Calculated properties

| Compound | Symmetry | Case | Theory | Remark | Barrier to splitting gaseous H2 by a learned potential, which relaxed the structures [eV] | Barrier to splitting adsorbed H2 by a learned potential, which relaxed the structures [eV] | Transition-state energy for splitting H2 by a learned potential, which relaxed the structures [eV] | Energy of H2's fragments side by side by a learned potential, which relaxed the structures [eV] |
|---|---|---|---|---|---|---|---|---|
| orthorhombic BaGe2 (barium digermanide) | No. 62 | (210)-oriented surface | PET-MAD, on structures that it relaxed and DFT didn't | on (210), next to Ba and Ge | 0.89 | 0.99 | 0.89 | 0.41 |